DFT results

When Cu3Nb2O8 [#2] is calculated with DFT-PBEsol (remark: not the ground state), the unit cell volume is 148.5 Å³, the number of atoms in the cell is 13 and the volume per atom is 11.42 Å³.